We ran AMSET (on r2SCAN's bands) on chalcopyrite MgSiAs2 (space group I-42d) and found that its mobility of electrons in the cell is 385.2 cm²/(V s) and its mobility of holes in the cell is 308.2 cm²/(V s).